Computed values

| Formula | Symmetry | Method | Remark | Result |
|---|---|---|---|---|
| La4SiTeS2 | No. 10 | r2SCAN+rVV10 | - | energy above hull 48 meV/atom; cohesive energy 5.69 eV/atom; states at Fermi level 0.39 per eV per atom; unenhanced Sommerfeld coefficient 7.28 mJ/(mol K²); density 5.61 g/cm³; formation energy with spin-orbit coupling -1.893 eV/atom |
| Mn7O12 | No. 204 | r2SCAN+U | - | energy above hull 41 meV/atom; states at Fermi level 0.22 per eV per atom; unenhanced Sommerfeld coefficient 10.1 mJ/(mol K²); density 5.03 g/cm³ |
| non-crystalline HfO2-TiO2-ZrO2 (35 mol% TiO2 and 30 mol% ZrO2, balance HfO2) | - | r2SCAN+rVV10 | a learned potential made the glass | vibrational entropy at 300 K 2.25 k_B per atom; zero-point energy 70.7 meV/atom |
| GaInZnS4 | No. 82 | r²SCAN | - | isochoric heat capacity (50 K) 44.1 J/(mol K); isochoric heat capacity (100 K) 90.3 J/(mol K); isochoric heat capacity (200 K) 140.0 J/(mol K); isochoric heat capacity (298 K) 156.8 J/(mol K); isochoric heat capacity (600 K) 170.1 J/(mol K); isochoric heat capacity (1000 K) 172.9 J/(mol K) |